Calculated properties

Crystal, Symmetry, Method, Average volume per atom [Å^3/atom]
Ti2ZnBi3, P-4m2, r²SCAN, 22
PbZrO4, No. 13, r²SCAN, 13